Simulation summary

PBEsol predicts that Rb2Sc2P2S (I4/mmm) has a unit-cell volume (Z = 2) of 379.0 Å³.